{"compound": "rock-salt MgS", "space_group": "#225", "method": "RPBE+D3", "volume of the unit cell [Å³]": 139.8, "number of formula units Z": 4}